| Crystal | Space group | Case | Method | Remark | Result |
|---|---|---|---|---|---|
| Im-3m Nb(110) on P-3m1 BaMg2P2(10-11) | - | - | r²SCAN+rVV10 with HSE06 band edges | this method failed a lab check: a barrier's change between two metals on one substrate | φBn 0.101 eV; φBp 1.66 eV |
| BaGe2P2 | No. 105 | Ge vacancy, 4e site (0.17, 0.5, 0.62) | DFT-HSE06 | - | charge-state transition level (2+/+) referenced to the VBM 0.32 eV; charge-state transition level (2+/+) under the CBM 0.94 eV; charge-state transition level (+/0) referenced to the VBM 0.35 eV; donor ionization energy (+/0) 0.90 eV |
| MgAuIn | No. 216 | - | DFT-r2SCAN | - | R(450 nm) 29 %; R(550 nm) 83 %; R(633 nm) 87 %; R(650 nm) 87 % |
| RbBeInF4 | No. 11 | - | DFT-r2SCAN | - | distance to the convex hull 35 meV atom⁻¹; atomization energy per atom 4.41 eV per atom; density ρ 3.69 g/cc |
| Ag8AlSn2 | P-1 | - | DFT-r2SCAN | - | 5p orbital population per Sn atom (occupied states) 3.1; Sn 5p-band center vs. EF (occupied states) -3.57 eV |
| MoSbBi | No. 139 | - | HSE06+D3(BJ) | - | mean density of states in a window of roughly ±0.2 eV centred on EF 0.389 states/eV per atom |
| V6PdAl | Pm-3 | - | DFT-r2SCAN | - | ratio of absorption cross-section to particle volume for a small sphere suspended in water at wavelengths of 400 to 700 nm 11 μm²/μm³; ratio of absorption cross-section to particle volume for a small sphere suspended in water at wavelengths of 700 to 1350 nm 3.1 μm²/μm³ |
| (In0.75Sc0.25)2O3 | No. 206 | random substitutional alloy | DFT-r2SCAN | - | volume 12.8 Å³ per atom |